First-principles data

Calculations on triclinic Bi4 O11 Ru2 [No. 2] with r2SCAN yield a closest Ru–O contact distance of 1.86 angstrom and a closest Bi–O contact distance of 2.10 angstrom.

Calculations on rhombohedral ordered InSe0.75S0.25 [No. 160] (-1% biaxial strain in the (0001) plane) with DD-r2SCANH yield a calculated smallest valence-to-conduction band gap at the same k-point of 1.783 eV.

Calculations on monoclinic B1 Ba1 K1 O8 P2 [No. 9] with r2SCAN yield an energy separation ΔE to the next valence band of 0.00 eV.

Calculations on Cmcm MgTi2O5(110) on Pnma YScO3(110) with r2SCAN+rVV10 yield a work of separation of 1.62 J m-2, a closest atomic contact across the interface of 1.78 angstrom and an interface dipole (ID) of 1.47 eV.

Calculations on tetragonal O1 Te1 Zr1 [No. 129] with r2SCAN+rVV10 yield a modulus of elasticity in shear of 38 GPa and an E-modulus of 92 GPa.

With r2SCAN, we obtain for tetragonal In3 Mn1 Pd12 [No. 123] a modulus of elasticity in shear of 44.2 GPa, an E-modulus of 122 GPa, a Poisson's ratio σ of 0.37, a D_calc of 11.1 g/cc, a bulk modulus (K) of 161 GPa and an elastic anisotropy (universal index) of 2.1.

With PBEsol+DMFT, we obtain for the (100) surface of tetragonal Au1 Cu1 Pt1 Ti1 [No. 119] (5.8 Å film) a maximum PM-phase persistent d-shell moment of 0.352 μB, a largest unscreened (instantaneous) d-shell local moment of 1.636 μB and a quasiparticle mass enhancement 1/Z of 1.214.

Calculations on monoclinic Cu3 F4 H2 O2 [No. 14] with r2SCAN yield a Cu RMS displacement per axis at 298 K of 0.089 angstrom, an O RMS displacement per axis at 298 K of 0.090 angstrom, a H RMS displacement per axis at 298 K of 0.147 angstrom and a F RMS displacement per axis at 298 K of 0.117 angstrom.

Calculations on a tin-on-tellurium substitution (Sn_Te) in cubic ordered Cd0.875Zn0.125Te [No. 216] with r2SCAN+rVV10, against HSE06's band edges yield a depth of the donor charge transition level from the CBM of 1.19 eV, a defect-related photoluminescence (PL) peak energy of 1.13 eV and a classical energy barrier to non-radiative capture at the defect of 1.16 eV.

Calculations on the (0001) surface of hexagonal Nb3 Ni1 S6 [No. 182] (terminated by half a layer of Ni over 3 S) with r2SCAN yield an outward shift δz of outer Ni atoms with respect to mid-slab of -0.46 angstrom.

Calculations on tetragonal ordered AgIn0.5Ga0.5S2 [No. 82] with r2SCAN yield an electron effective mass m* of 0.17 m_e.

With r2SCAN, we obtain for cubic Co1 Fe1 [No. 227] an E_f of -0.1 eV per atom.

Calculations on trigonal ordered In0.5Ga0.5P [No. 156] (-3% biaxial strain in the (0001) plane) with PBEsol yield a mh* (harmonic average over directions) of 0.245 m_e, a strain energy per atom of 21.71 meV atom⁻¹ and an average in-plane stress (σxx + σyy)/2 (tensile > 0) of -5.250 GPa.

With r2SCAN+rVV10 with HSE06 band edges, we obtain for P63mc InN(10-10) on Fm-3m SrO(100) a valence band offset of the film with respect to the substrate of 1.16 eV and a conduction band offset of the film with respect to the substrate of -2.93 eV.

With HSE06, we obtain for triclinic H1 K1 Mn1 O10 P3 [No. 2] a calculated band gap of 3.1 eV.

With r2SCAN+rVV10, we obtain for tetragonal N2 Te1 Zr2 [No. 139] a D_calc of 6.49 g/cc and a cohesive energy of 6.44 eV per atom.

Calculations on rhombohedral Cu3 In1 Y4 [No. 166] with r2SCAN yield a 4d-projected electron count per Y site in the occupied bands of 2.2, a normalized first moment of the occupied Y 4d projected density of states about EF of -1.98 eV, a 3d-projected electron count per Cu site in the occupied bands of 9.7, a normalized first moment of the occupied Cu 3d projected density of states about EF of -3.09 eV, a 5s-projected electron count per In site in the occupied bands of 1.2 and a normalized first moment of the occupied In 5s projected density of states about EF of -5.97 eV.

With r2SCAN+rVV10, we obtain for Fe(110) in contact with NiGe(111) a work of separation of 3.38 J m-2, an interfacial work of adhesion (bounded above by 2γ of the metal) of 3.38 J m-2, a contact angle of 79 deg and an interfacial spacing d of 1.87 angstrom.

With r2SCAN, we obtain for orthorhombic Co5 Mn1 [No. 65] a saturation magnetization of 2.15 T and a degree of spin polarisation at the Fermi energy of -55 %.

With r2SCAN, we obtain for tetragonal Ca1 Mg12 [No. 139] a bulk elastic modulus of 37 GPa.

Calculations on the interface between amorphous HfSiO4 and 4H-SiC with r2SCAN (remark: a learned potential made the glass) yield a mass density of the insulator of 5.17 g/cc and an electronic contribution to the insulator's dielectric constant of 2.93.

With r2SCAN, we obtain for ZnGeN2 [I-42d] (at 300 K) a phononic part of the thermal conductivity for heat flow along the crystallographic a axis of 62 W/m-K, a lattice thermal conductivity along the b axis of 62 W/m-K and a c-axis lattice thermal conductivity of 69 W/m-K.

Calculations on HfTaMn [Imma] with r2SCAN yield a PDOS(EF) of hafnium 5d orbitals per eV per atom of Hf of 0.61, a PDOS(EF) of tantalum 5d orbitals per eV per atom of Ta of 0.54 and a PDOS(EF) of manganese 3d orbitals per eV per atom of Mn of 0.84.

Calculations on tetragonal Ag1 Ga1 Ge1 Se4 [No. 82] (bands: hse06, direction: fastest, kelvin: 300, field: 100, length: 50) with ensemble Monte Carlo (on r2SCAN's valleys corrected by HSE06) yield a Monte Carlo electron mobility along the field of 740 cm²/(V s).